First-principles data

Li2Mo2O5(SeO3)2 (space group Pmn21) was studied in r²SCANh, where its theoretical band gap equals 3.50 eV.
LaNF (space group C2/m) was studied in DD-r²SCANH with spin-orbit coupling, where its theoretical band gap equals 2.97 eV.
Within HSE06, the (11-20) face of CsNa5Bi2 (space group P3m1) (slab thickness = 5.4 Å) is found to have a theoretical band gap of 0.48 eV.
HgAsP (space group Pna21) was studied in HSE06, where its theoretical band gap equals 1.24 eV.